Computed values

1. In8CuCa2 [P4/mmm, no. 123]: r²SCAN EFG Vzz (Ca) 0.26 ×10²¹ V/m², η of the EFG at Ca 0.00, magnitude of e²qQ/h at the Ca site 0.253 MHz, highest Ca NQR frequency 0.054 MHz, EFG Vzz (Cu) -0.28 ×10²¹ V/m², η of the EFG at Cu 0.00
2. Fe2RhPd [P4/mmm]: r²SCAN EFG Vzz (Fe) 2.19 ×10²¹ V/m², η of the EFG at Fe 0.02, EFG Vzz (Rh) 1.16 ×10²¹ V/m², η of the EFG at Rh 0.00, EFG Vzz (Pd) 2.73 ×10²¹ V/m², η of the EFG at Pd 0.00
3. UBa2Li2S5 [C2/m, no. 12]: r²SCAN EFG Vzz (Li) 0.098 ×10²¹ V/m², η of the EFG at Li 0.73, magnitude of e²qQ/h at the Li site 0.095 MHz, highest Li NQR frequency 0.052 MHz, EFG Vzz (Ba) 7.28 ×10²¹ V/m², η of the EFG at Ba 0.55
4. Ag4Mg3Sc2 [P-3m1, no. 164]: r²SCAN EFG Vzz (Sc) 0.50 ×10²¹ V/m², η of the EFG at Sc 0.00, magnitude of e²qQ/h at the Sc site 2.68 MHz, highest Sc NQR frequency 0.574 MHz
5. ZrSeSI2 [P-1, no. 2]: r2SCAN+rVV10 EFG Vzz (Zr) -1.37 ×10²¹ V/m², η of the EFG at Zr 0.10, magnitude of e²qQ/h at the Zr site 5.82 MHz, highest Zr NQR frequency 1.74 MHz, EFG Vzz (Se) 49.9 ×10²¹ V/m², η of the EFG at Se 0.02
6. Ni2Y5 [C2/c, no. 15]: r²SCAN EFG Vzz (Ni) 6.13 ×10²¹ V/m², η of the EFG at Ni 0.92, magnitude of e²qQ/h at the Ni site 24.0 MHz, highest Ni NQR frequency 13.6 MHz
7. TmZnAl [P63/mmc]: r²SCAN EFG Vzz (Zn) 5.53 ×10²¹ V/m², η of the EFG at Zn 0.00, magnitude of e²qQ/h at the Zn site 16.3 MHz, highest Zn NQR frequency 4.90 MHz, EFG Vzz (Al) 2.40 ×10²¹ V/m², η of the EFG at Al 0.00
8. double perovskite ReCoCa2O6: r2SCAN+U EFG Vzz (Ca) -2.33 ×10²¹ V/m², η of the EFG at Ca 0.58, magnitude of e²qQ/h at the Ca site 2.30 MHz, highest Ca NQR frequency 0.476 MHz, EFG Vzz (Co) -9.42 ×10²¹ V/m², η of the EFG at Co 0.75
9. CeCu3Cr4O12 [Im-3]: r2SCAN+U EFG Vzz (Cu) -11.5 ×10²¹ V/m², η of the EFG at Cu 0.26, magnitude of e²qQ/h at the Cu site 61.0 MHz, highest Cu NQR frequency 30.8 MHz, EFG Vzz (Cr) -2.40 ×10²¹ V/m², η of the EFG at Cr 0.12
10. NbGaCa2O6 [P21/c, no. 14]: r²SCAN EFG Vzz (Ca) -2.13 ×10²¹ V/m², η of the EFG at Ca 0.30, magnitude of e²qQ/h at the Ca site 2.10 MHz, highest Ca NQR frequency 0.446 MHz, EFG Vzz (Ga) -0.64 ×10²¹ V/m², η of the EFG at Ga 0.34
11. PdZnCuF6 [C2/c, no. 15]: r2SCAN+U EFG Vzz (Cu) -26.9 ×10²¹ V/m², η of the EFG at Cu 0.04, magnitude of e²qQ/h at the Cu site 143 MHz, highest Cu NQR frequency 71.6 MHz, EFG Vzz (Zn) 2.84 ×10²¹ V/m², η of the EFG at Zn 0.34
12. Zn2Mg3Sc2 [Cmmm, no. 65]: r²SCAN EFG Vzz (Sc) -2.42 ×10²¹ V/m², η of the EFG at Sc 0.40, magnitude of e²qQ/h at the Sc site 12.9 MHz, highest Sc NQR frequency 2.71 MHz, EFG Vzz (Zn) 4.99 ×10²¹ V/m², η of the EFG at Zn 0.60
13. MgZrZnAl [Pmmm]: r²SCAN EFG Vzz (Al) 2.94 ×10²¹ V/m², η of the EFG at Al 0.42, magnitude of e²qQ/h at the Al site 10.4 MHz, highest Al NQR frequency 3.03 MHz
14. TlAlC2O6 [R-3, no. 148]: r²SCAN EFG Vzz (Tl) -13.0 ×10²¹ V/m², η of the EFG at Tl 0.00, EFG Vzz (Al) 0.45 ×10²¹ V/m², η of the EFG at Al 0.00, magnitude of e²qQ/h at the Al site 1.59 MHz, highest Al NQR frequency 0.478 MHz
15. FeCaSiO5 [C2/c, no. 15]: r2SCAN+U EFG Vzz (Ca) 4.52 ×10²¹ V/m², η of the EFG at Ca 0.04, magnitude of e²qQ/h at the Ca site 4.46 MHz, highest Ca NQR frequency 0.956 MHz, EFG Vzz (Fe) -2.02 ×10²¹ V/m², η of the EFG at Fe 1
16. Au6TiSc5 [Immm, no. 71]: r²SCAN EFG Vzz (Ti) 0.26 ×10²¹ V/m², η of the EFG at Ti 0.45, magnitude of e²qQ/h at the Ti site 1.58 MHz, highest Ti NQR frequency 0.332 MHz
17. Al3Au3Ca [P21/m, no. 11]: r²SCAN EFG Vzz (Ca) -1.55 ×10²¹ V/m², η of the EFG at Ca 0.93, magnitude of e²qQ/h at the Ca site 1.53 MHz, highest Ca NQR frequency 0.298 MHz
18. C7H7ClCuN [P21/c, no. 14]: r2SCAN+rVV10 EFG Vzz (N) -5.90 ×10²¹ V/m², η of the EFG at N 0.06, magnitude of e²qQ/h at the N site 2.92 MHz, highest N NQR frequency 2.23 MHz, EFG Vzz (Cu) -3.08 ×10²¹ V/m², η of the EFG at Cu 0.48
19. VZr2Te4 [C2/m, no. 12]: r2SCAN+rVV10 EFG Vzz (Zr) -4.62 ×10²¹ V/m², η of the EFG at Zr 0.19, magnitude of e²qQ/h at the Zr site 19.7 MHz, highest Zr NQR frequency 5.86 MHz, EFG Vzz (V) -0.91 ×10²¹ V/m², η of the EFG at V 0.84
20. ZnPd7Sb2 [I4/mmm, no. 139]: r²SCAN EFG Vzz (Zn) -0.28 ×10²¹ V/m², η of the EFG at Zn 0.00, magnitude of e²qQ/h at the Zn site 0.832 MHz, highest Zn NQR frequency 0.249 MHz, EFG Vzz (Sb) -8.88 ×10²¹ V/m², η of the EFG at Sb 0.00
21. TaPaK2O6 [P4mm, no. 99]: r²SCAN EFG Vzz (Ta) 25.3 ×10²¹ V/m², η of the EFG at Ta 0.00, magnitude of e²qQ/h at the Ta site 1941 MHz, highest Ta NQR frequency 416 MHz
22. CsZr2As3O12 [R-3c, no. 167]: r²SCAN EFG Vzz (Cs) -11.3 ×10²¹ V/m², η of the EFG at Cs 0.00, magnitude of e²qQ/h at the Cs site 0.937 MHz, highest Cs NQR frequency 0.201 MHz, EFG Vzz (Zr) -2.67 ×10²¹ V/m², η of the EFG at Zr 0.00
23. Ba2PdAg [P4/mmm]: r²SCAN EFG Vzz (Ba) -0.07 ×10²¹ V/m², η of the EFG at Ba 0.00, magnitude of e²qQ/h at the Ba site 0.383 MHz, highest Ba NQR frequency 0.191 MHz, EFG Vzz (Pd) -0.31 ×10²¹ V/m², η of the EFG at Pd 0.00
24. Pd2ZrHf [Amm2, no. 38]: r²SCAN EFG Vzz (Hf) 3.36 ×10²¹ V/m², η of the EFG at Hf 0.79, magnitude of e²qQ/h at the Hf site 274 MHz, highest Hf NQR frequency 54.7 MHz, EFG Vzz (Zr) 2.27 ×10²¹ V/m², η of the EFG at Zr 0.48